DFT results

[r2SCAN + spin-orbit coupling] triclinic C₄H₈Li₂O₈ (P-1, No. 2), conduction electrons (remark: The electrons are so heavy that they may hop rather than move in bands, which the calculation assumes): thermoelectric power (TEP) at 600 K with doping of 1e+18 per cubic centimetre = -726 uV/K, thermoelectric power (TEP) at 600 K with doping of 1e+19 per cubic centimetre = -528 uV/K, thermoelectric power (TEP) at 600 K with doping of 1e+20 per cubic centimetre = -328 uV/K, thermoelectric power (TEP) at 600 K with doping of 1e+21 per cubic centimetre = -121 uV/K
[DFT (r2SCAN)] monoclinic Br₄GeK₂ (C2/m, No. 12), -1% biaxial strain in the (001) plane (remark: without LO-TO splitting): highest-frequency Γ mode without LO–TO splitting = 153 cm^-1
[r2SCAN with HSE06 band edges] orthorhombic AgBi₂InS₅ (Cmc2₁, No. 36), point defect Ag_Bi, site 4a at 0 0.35 0.28, in the growth that favours it most (remark: further charges may be stable): energy of formation for net charge 0 with the electron chemical potential at the VBM = 1.20 eV, energy of formation for net charge -2 with the electron chemical potential at the VBM = 2.23 eV, energy of formation for net charge -4 with the electron chemical potential at the VBM = 6.23 eV
[r2SCAN+rVV10 shifted to the HSE06 gap] monoclinic Cu₂Rb₂Se₄U (C2/m, No. 12): RI at 589 nm (close to the ab-plane normal) = 2.44, principal refractive index at 589 nm (3° from a) = 3.04, b-axis refractive index at 589 nm = 3.21
[DFT (r2SCAN)] tetragonal AlAuBaZn₂ (I4mm, No. 107): N(EF) = 0.58 per eV per atom
[r2SCAN+rVV10] film of Hf₂S(0001) on SrGeTeO₆(0001) (remark: this method failed a lab check: work of separation): work of separation (WoS) = 0.404 J/m2
[perturbation theory (r2SCAN)] tetragonal CuGaHgTe₄Zn (I-4, No. 82), temperature: 600, bands: hse06, carriers: holes, doping: 19: electronic dielectric constant supplied to AMSET = 11.1
[DFT (r2SCAN)] tetragonal B₂HfMn₂ (I4/mmm, No. 139): bulk elastic modulus = 182 GPa
[DFT (r2SCAN)] tetragonal CaPt₂Y (P4/mmm, No. 123): E_f = -1.2 eV/atom
[DFT (r2SCAN)] YRh2Ge2 (I4/mmm), Y 3d core level, reference: yttrium, in space group 194: core-electron binding energy (CEBE) measured from the Fermi level = 156.51 eV, core-electron binding energy shift (ΔCEBE) = 0.71 eV, initial-state term of the binding energy shift ΔEB = 0.50 eV, final-state contribution to the CLS = 0.21 eV
[r2SCAN+U] rhombohedral Mn₃NiO₈ (R-3m, No. 166): cell volume per atom = 11 Å³ per atom
[r2SCAN+U+rVV10] trigonal CoF₂O₆S₂ (P-3, No. 147): ΔE_hull = 0.0 meV/atom, density = 3.01 g/cc
[DFT (r2SCAN)] trigonal FeNb₂ (P-3m1, No. 164) (remark: doubtful: a missing or small moment may come from starting with too little spin, or none): cell volume per atom = 15 Å³ per atom
[MACE-MPA-0 (machine-learned potential)] tetragonal B₃InP₄ (P-4m2, No. 115): lowest Γ-point phonon frequency excluding acoustic modes (imaginary reported as negative) = 74.24 cm^-1
[DFT (r2SCAN)] Tb2Ru3Ge5 (Ibam): elastic tensor component C11 = 270 GPa, elastic tensor component C12 = 99.0 GPa, elastic tensor component C13 = 80.4 GPa, elastic tensor component C22 = 270 GPa, elastic tensor component C23 = 101 GPa, elastic tensor component C33 = 239 GPa
[DFT (r2SCAN)] EuSc2O4 (Fd-3m): ΔE_hull = 45 meV/atom, atomization energy per atom = 6.69 eV/atom, density = 5.20 g/cc